(001) Th₂H(NH₂)N₂ surface (space group Cm) | r2SCAN+rVV10 | surface energy per unit area: 0.30 J m⁻²
Er₃Cu₄Si₄ (space group Immm) | r2SCAN meta-GGA | ΔH_f: -0.69 eV per atom